compound & space group & theory & P-wave modulus M as provided to AMSET [GPa] \\
\hline
GaAlAsP & R3m & strained cells' stresses (r2SCAN) & 147 \\
Mg2Ge2As3P & C2 & strained cells' stresses (r2SCAN) & 104 \\